Simulation summary

With r²SCAN, we obtain for Ni2In3 on GaN(0001) an interfacial energy per unit area (γ_int) of 1.68 J m-2.
With r²SCAN, we obtain for AuFe4V (space group F-43m) a magnetic moment per atom of 1.27 μ_B/atom.
Calculations on ordered In0.5Al0.5Sb (space group Pna21) with r2SCAN+rVV10 yield a modulus of elasticity in shear of 27 GPa and a Young's modulus (Y) of 68 GPa.
Calculations on Ir2La6O (space group P21/c) with r²SCAN yield a C44 of 21.4 GPa, a C55 of 14.0 GPa, a C66 of 21.2 GPa, a C15 of 1.0 GPa, a C25 of -0.2 GPa and a C35 of -1.6 GPa.
Calculations on AgCs3F4 (100) (space group Immm) (4.0 Å thin film) with WC (remark: doubtful) yield a calculated minimum direct band gap of 2.748 eV.
With r²SCAN, we obtain for Ti8Li3N12 (space group Cmmm) a compression modulus of 212 GPa.
Calculations on Mn3Zr3Ge2Si (space group P-62m) with r²SCAN yield a calculated band-gap energy of 0.00 eV.
With r2SCAN+rVV10 shifted to the HSE06 gap, we obtain for low-temperature PbTl3Br5 a refractive index extrapolated to infinite wavelength of 2.31, an ε_inf of 5.36, a refractive index at 589 nm of 2.45, a birefringence Δn at long wavelengths of 0.019, a birefringence Δn at 589 nm of 0.025 and a νd of 13.
With HSE06 with spin–orbit coupling, we obtain for p-type carriers in pyrochlore Ti2Lu2O7 (space group Fd-3m) a (PF/τ)_max (300 K) of 34 ×10¹⁰ W/(m K² s), a (PF/τ)_max (600 K) of 61 ×10¹⁰ W/(m K² s) and a (PF/τ)_max (900 K) of 64 ×10¹⁰ W/(m K² s).
With r²SCAN, we obtain for chalcopyrite AlAgS2 (space group I-42d) (under 1 GPa) (remark: without LO-TO splitting) a highest optical phonon frequency at Γ of 450 cm^-1.
With r²SCAN, we obtain for RhCaSr3 (space group C2/m) a plasma energy ħω_p of 2.41 eV, a square root of the mean-square Fermi velocity of 3.93 ×10⁵ m/s, a ρ0 × λ of 34.7 ×10⁻¹⁶ Ω m², a minimum plasma frequency of 2.32 eV, a largest principal plasma frequency of 2.55 eV and a ρλ product along the best axis of 30.8 ×10⁻¹⁶ Ω m².
With r²SCAN, we obtain for MoFe2GaN (space group P4/mmm) a ρ × λ (worst axis) of 20.4 ×10⁻¹⁶ Ω m² and a spin polarisation of the current of -61 %.
Calculations on LaBi (space group Pm-3m) with r²SCAN yield a density of 8.709 g/cm^3, an average nearest-neighbor distance ⟨dNN⟩ of 3.506 Å, a lattice parameter a of 4.048 Å and an average distance from the Bi site to its 8 nearest neighbors of 3.506 Å.
With r²SCAN, we obtain for GaNiDy (space group Pnma) a ρ × λ (worst axis) of 24.0 ×10⁻¹⁶ Ω m².
Calculations on Cr4SnSe8 (space group R-3m) (at 300 K) with r²SCAN (remark: metallic, and in good metals electrons carry most of the heat; the lattice part leaves out scattering by electrons, so may be too high) yield a lattice heat conductivity of 2.2 W/mK, an isotopically pure κph of 2.2 W/mK, a κL at 100 nm grain size of 1.7 W/mK, a lattice contribution to the thermal diffusivity of 1.3 mm²/s, a volumetric heat capacity at constant volume of 1.70 MJ/(m³ K) and a heat-capacity-weighted anharmonic linewidth (% of frequency) of 2.0.
With r2SCAN shifted to the HSE06 gap, we obtain for Ca5Al2As6 (space group Pbam) a refractive index extrapolated to infinite wavelength of 3.04, an ε_inf of 9.24, a refractive index at 589 nm of 3.43, a birefringence Δn at long wavelengths of 0.250, a birefringence Δn at 589 nm of 0.366 and a photon energy at which the direct absorption coefficient reaches 1 μm⁻¹ of 1.51 eV.